DFT results

With DFT-PBEsol, we obtain for Ti$_{6}$In$_{2}$ON (No. 225) a volume of the conventional unit cell of 572.9 Å³ and a number of atoms in the cell of 40.
With PET-OMAD-S (machine-learned potential), we obtain for Hf$_{3}$Nb$_{3}$Pt$_{2}$ (No. 25) a unit cell volume (8 atoms) of 143.5 Å³ and a volume per atom of 17.94 Å³.
With DFT-PBEsol, we obtain for Ga5AlP4Sb2 (P3m1) a volume of the conventional unit cell (12 atoms) of 273.5 Å³ and a volume per atom of 22.79 Å³.
Calculations on CaSiN2 (P21/c) with DFT-r2SCAN yield a unit cell volume (16 atoms) of 201.0 Å³.
Calculations on CuAg$_{3}$Hg$_{2}$Si$_{2}$S$_{8}$ (No. 1) with DFT-HSE06 yield a unit-cell volume of 348.1 Å³ and a number of atoms in the cell of 16.
With DFT-PBEsol, we obtain for Hf$_{3}$Mn$_{2}$Co$_{2}$ (No. 12) a volume of the unit cell (Z = 2) of 222.0 Å³.
With PET-MAD-S 1.6 (machine-learned potential), we obtain for ordered Sn$_{2}$Te$_{2.5}$S$_{0.5}$ (No. 12) (remark: doubtful: it relaxed to a cell whose proportions differ from the given one's by over 8%) a unit-cell volume (20 atoms) of 632.0 Å³.
Calculations on TaNbC2 (P4/mmm) with DFT (LDA) yield a cell volume of 43.74 Å³ and a number of formula units Z of 1.